Computed values

compound	functional	interface separation energy [J m⁻²]	shortest nearest-neighbour distance across the interface [Å]	interface dipole potential [eV]
AgAuF₄(100) covered by BaO(100)	r²SCAN+rVV10	0.910	2.70	-2.75